Task: estimate the PBEsol+D3(BJ) result for PbFCl-type BaFBr.
Answer: conventional cell volume 142.9 Å³, number of atoms in the cell 6 and volume per atom 23.81 Å³

Task: estimate the DFT-LDA result for Ca₂Pd (space group I4/mmm, no. 139).
Answer: conventional cell volume (6 atoms) 154.9 Å³ and volume per atom 25.82 Å³

Task: estimate the GFN1-xTB (tight binding) result for In₇NP₆ (space group Imm2, no. 44).
Answer: conventional cell volume 704.4 Å³ and number of atoms in the cell 28

Q: What does r2SCANh give for Tl2O (space group R-3m)?
A: The conventional cell volume (hexagonal axes) is 423.9 Å³ and the number of atoms in the cell is 18.

Q: What does r2SCAN meta-GGA give for NiAs-type PtSn?
A: The conventional cell volume is 81.16 Å³ and the number of atoms in the cell is 4.

Q: What does rev-vdW-DF2 give for AlB5N3As3 (space group Amm2)?
A: The conventional cell volume is 318.8 Å³ and the number of formula units Z is 2.

Task: estimate the PET-OMat-S+D3(BJ) (machine-learned potential) result for Sc₅AlN₆ (space group P4/mmm, no. 123).
Answer: conventional cell volume (12 atoms) 129.8 Å³

Task: estimate the PET-OMat-S (machine-learned potential) result for Hf₃Co₂Au₃ (space group P6̄2m, no. 189).
Answer: conventional cell volume (Z = 1) 136.3 Å³